## Cd4Mg2Na3P5 (space group R-3m)
r2SCAN results
total spin moment: 0.00 μB/formula unit

## Pd5Mn3 (space group Cmmm)
r2SCAN results
magnetic moment per formula unit: 4.26 μB

## RhMnTe (space group F-43m)
HSE06 results
total spin moment: 4.22 μB/formula unit

## MoFeTe2 (space group P3m1)
r2SCAN+rVV10 results
magnetic moment per formula unit: 0.00 μB